Simulation summary

Calculations on triclinic La$_8$Sc$_8$SbAsSe$_{12}$S$_8$Br$_2$ [P1] with r²SCAN yield a unit cell volume of 1012 Å³ and a number of atoms in the cell of 40.
With PBEsol, we obtain for Sn5GeSi4 [Cm] a unit cell volume (20 atoms) of 540.8 Å³.
Calculations on cubic Rb$_3$SeF [Pm-3m] with r²SCAN+D3(BJ) yield a unit cell volume of 151.7 Å³ and a number of formula units Z of 1.
With r²SCANh, we obtain for beta-Bi$_2$Mo$_2$O$_9$ a unit cell volume (104 atoms) of 1536 Å³ and a volume per atom of 14.77 Å³.